PET-OMAD-S (machine-learned potential) run on 2H-SiGe finished: volume of the conventional unit cell = 84.76 Å³, number of atoms in the cell = 4
r²SCAN run on Mn1 N2 Ti1 (P4/mmm) finished: volume of the conventional unit cell = 113.0 Å³, number of atoms in the cell = 12, volume per atom = 9.420 Å³
r2SCAN+rVV10 run on Au1 Cd1 K1 S2 (P2/c) finished: volume of the conventional unit cell (Z = 2) = 252.9 Å³
r2SCAN+SOC run on Ti6IrBi (Pm-3) finished: volume of the conventional unit cell (8 atoms) = 135.2 Å³
LDA run on As1 Au1 Li2 S4 (P-42m) finished: volume of the conventional unit cell (8 atoms) = 158.5 Å³, volume per atom = 19.82 Å³
r²SCAN run on ScFe (Pm-3m) (remark: doubtful) finished: volume of the conventional unit cell = 34.01 Å³, number of atoms in the cell = 2, volume per atom = 17.00 Å³
PBE run on vacancy-ordered double perovskite Cs2TiCl6 finished: volume of the conventional unit cell (Z = 4) = 1190 Å³
r²SCAN run on C1 N1 V2 (Amm2) finished: volume of the conventional unit cell (24 atoms) = 227.7 Å³
GFN1-xTB (tight binding) run on Si2 Sn1 (I4/mmm) finished: volume of the conventional unit cell (6 atoms) = 100.5 Å³, volume per atom = 16.75 Å³
r²SCAN run on Ga2 O6 Sc1 Y1 (R3) finished: volume of the conventional unit cell (hexagonal axes, Z = 3) = 337.3 Å³
r²SCAN run on cubic CsFeO2 finished: volume of the conventional unit cell (32 atoms) = 611.5 Å³, volume per atom = 19.11 Å³
r²SCAN run on Mg1 Se6 Y5 (C2/m) finished: volume of the conventional unit cell = 561.6 Å³, number of formula units Z = 2